Computed values

According to r²SCAN, an a-SiO2/largely crystalline HfO2 stack with a dipole layer of 75% Li/25% Th oxide (remark: a learned potential made the glass) has a threshold shift of -0.895 V, an added thickness of 1.465 Å and an energy per cation from its crystalline oxide of -0.398 eV.